First-principles data

Cu4AgZn5 (P4/mmm, #123)
functional: r²SCAN
remark: metallic, and in good metals electrons carry most of the heat
Pugh's ductility index (B/G): 3.42
longitudinal wave velocity: 4.50 km/s
shear wave velocity: 2.06 km/s
average speed of sound: 2.33 km/s
ΘD: 294 K
minimum lattice thermal conductivity: 0.87 W m⁻¹ K⁻¹

Sc2AuZn3 (Fmmm, #69)
functional: r²SCAN
remark: metallic, and in good metals electrons carry most of the heat
Pugh's ductility index (B/G): 1.86
longitudinal wave velocity: 4.65 km/s
shear wave velocity: 2.60 km/s
average speed of sound: 2.90 km/s
ΘD: 333 K
minimum lattice thermal conductivity: 0.82 W m⁻¹ K⁻¹